First-principles data

r2SCAN gives PdAgF6 [P-1] (T/K = 300) a lattice thermal conductivity within one 100 nm grain (a) of 1.7 W/(m K), a lattice thermal conductivity within one 100 nm grain (b) of 2.8 W/(m K) and a lattice thermal conductivity within one 100 nm grain (c) of 3.0 W/(m K).

r²SCAN+rVV10 gives AuLiI4 [P21/c] a bulk modulus of 17 GPa.

r²SCAN+U gives Ga2UBr6 [P21/c] a mean Bader basin volume (Ga) of 25.7 Å³, a mean Bader basin volume (U) of 20.1 Å³ and a mean Bader basin volume (Br) of 39.9 Å³.

r2SCAN gives Sr3Au4Ga4 [Immm] a mean Bader basin volume (Sr) of 19.5 Å³, a mean Bader basin volume (Au) of 30.4 Å³ and a mean Bader basin volume (Ga) of 20.1 Å³.

r2SCAN predicts that CoSc2Ge2 [C2/m] has a bulk modulus of 111 GPa.

r²SCAN+rVV10 gives a (100)-oriented PtTl2Se2 surface [Pbam] a surface energy of 0.35 J/m2.

PET-OMat-S (machine-learned potential) gives AlGa2As3 [C2221] a formation energy of -0.38 eV/atom.

r²SCAN with HSE06 band edges gives the point defect V_Zr in BaZrB2O6 [R-3] a unpaired electrons (charge +3) of 1, a unpaired electrons (charge +2) of 0.00, a unpaired electrons (charge 0) of 0.00, a unpaired electrons (charge -2) of 0.00, a unpaired electrons (charge -3) of 1 and a unpaired electrons (charge -4) of 0.00.

r2SCAN predicts that a (20-1)-oriented IrGaPtTeS2 surface [P21] has a surface energy of 0.71 J/m2.

r2SCAN predicts that AgCNH2S2 [I-42d] has an electrons per atom (filled shells, Ag 4d) of 9.9, a band centre from the valence band top (filled shells, Ag 4d) of -2.78 eV, an electrons per atom (filled shells, C 2p) of 2.0, a band centre from the valence band top (filled shells, C 2p) of -5.71 eV, an electrons per atom (filled shells, N 2p) of 3.9 and a band centre from the valence band top (filled shells, N 2p) of -6.77 eV.

HSE06 predicts that Au2MgCa [P4/mmm] has a density of states within about 0.2 eV of the Fermi level of 0.358 states/eV per atom, a mean Fermi velocity of 8.757 10⁵ m/s, a shear modulus (Hill average) of 25.20 GPa, a Young's modulus (Hill average) of 66.70 GPa, an elastic constant C11 of 78.44 GPa and an elastic constant C12 of 54.95 GPa.

r²SCAN+U gives Fe3F8·2H2O [P-1] a hole mass (at 30° from the normal to the ab plane) of 14 m_e.